Calculated properties

Ru2Cu (R32) / r2SCAN meta-GGA / room-temperature resistivity: 95.9 micro-ohm cm
thorium monophosphide (Fm-3m) / r2SCAN meta-GGA / room-temperature resistivity: 14.0 micro-ohm cm [experiment: resistivity 34 μΩ cm (rocksalt, 293 K, specimen not of high purity or density)]
Fe3C-type Pd3Si / r2SCAN meta-GGA / room-temperature resistivity: 24.1 micro-ohm cm
ordered Ta0.2Nb0.8 (I4/mmm) / DFT (PBEsol) / room-temperature resistivity: 18.6 micro-ohm cm
Zr2NbSi2 (P4/mbm) / DFT (PBEsol) / room-temperature resistivity: 13.5 micro-ohm cm
AgCu (Pmma) / DFT (PBEsol) / room-temperature resistivity: 2.8 micro-ohm cm
Sc3Cu3GeSi2 (P-62m) / r2SCAN meta-GGA / room-temperature resistivity: 29.0 micro-ohm cm